DFT results

Compound  Symmetry  Method  Volume [Å³/atom]
In$_5$GaAs$_6$  No. 156  r²SCAN  27.6